Calculated properties

We ran HSE on SnAg2Mg (P4/mmm, No. 123) and found that its cell volume (Z = 1) is 78.60 Å³.
We ran PET-OMat-S (machine-learned potential) on Al2CoO4 spinel and found that its conventional cell volume (Z = 8) is 547.1 Å³.
When Cu2ThSb2 (P-3m1, No. 164) is calculated with r2SCAN+rVV10, the unit cell volume is 116.1 Å³ and the number of formula units Z is 1.
When C6H12N2PdS4 (P-1, No. 2) is calculated with HSE06+D3, the unit cell volume is 285.8 Å³, the number of formula units Z is 1 and the volume per atom is 11.43 Å³.
We ran r²SCAN on Sc2AuGe (P21/m) and found that its cell volume V is 159.4 Å³ and its number of atoms in the cell is 8.
We ran HSE06+D3 on SbSiTe3 (R-3) and found that its cell volume V (hexagonal axes, 30 atoms) is 894.0 Å³.
When Ca2PH (P4/nmm, No. 129) is calculated with r²SCAN, the unit cell volume is 151.8 Å³, the number of formula units Z is 2 and the volume per atom is 18.97 Å³.
When Co2TaSb2 (P-3m1, No. 164) is calculated with optB86b-vdW, the conventional cell volume (5 atoms) is 101.1 Å³.
When U2O5 (Cm, No. 8) is calculated with r2SCAN+U, the unit cell volume is 736.4 Å³, the number of atoms in the cell is 56 and the volume per atom is 13.15 Å³.
When NbTa2TiO8 (Pmm2, No. 25) is calculated with GGA-PBEsol, the unit cell volume (Z = 1) is 205.2 Å³.
When NbMo3 (Cmmm) is calculated with LDA, the volume of the conventional unit cell (8 atoms) is 124.0 Å³.
When TlI (Fm-3m, No. 225) is calculated with GGA-PBE, the volume of the unit cell (8 atoms) is 366.9 Å³.
When TaYBr3Cl5 (P1, No. 1) is calculated with PBE+D3(BJ), the volume of the unit cell is 300.5 Å³, the number of atoms in the cell is 10 and the volume per atom is 30.05 Å³.
We ran r²SCAN on GaPtRh2Sc4 (R-3m, No. 166) and found that its volume of the unit cell (hexagonal axes, 24 atoms) is 417.8 Å³.
We ran r²SCAN on Hf2Ta3B6 (Cmmm) and found that its cell volume (22 atoms) is 245.7 Å³.
We ran r2SCAN+rVV10 on MnTlGeSe3 (P2_1/m, No. 11) and found that its cell volume V is 306.0 Å³, its number of atoms in the cell is 12 and its volume per atom is 25.50 Å³.
When ordered W0.5Mo0.5Si2 (Imma, No. 74) is calculated with SevenNet-0 (machine-learned potential), the volume of the unit cell (24 atoms) is 327.9 Å³.
When HfWC (P3m1) is calculated with SevenNet-0 (machine-learned potential), the unit cell volume is 43.05 Å³ and the number of atoms in the cell is 3.
We ran r²SCAN on antifluorite Li2S and found that its conventional cell volume (12 atoms) is 186.5 Å³.
We ran r²SCAN on NdPdP (P63/mmc) and found that its cell volume V (6 atoms) is 121.2 Å³ and its volume per atom is 20.20 Å³.
When MgAg2GeS4 (I-42m, No. 121) is calculated with r²SCAN, the volume of the unit cell is 358.2 Å³ and the number of formula units Z is 2.
We ran r²SCAN on GdBiCu2O2S2 (P4mm) and found that its cell volume V is 125.9 Å³, its number of formula units Z is 1 and its volume per atom is 15.74 Å³.
We ran r2SCAN+U on elpasolite CrNaRb2F6 and found that its volume of the conventional unit cell is 592.4 Å³ and its number of formula units Z is 4.
When AuBa2As (Fm-3m, No. 225) is calculated with GGA-PBEsol, the unit cell volume (16 atoms) is 485.0 Å³.